Simulation summary

Ti₅WOsB₆ (C2/m) (partner: Cu(111)) was studied in DFT-r2SCAN, where its work of adhesion to Cu(111) by r2SCAN equals 3.10 J/m² and its wetting ratio with Cu(111) by r2SCAN equals 0.99.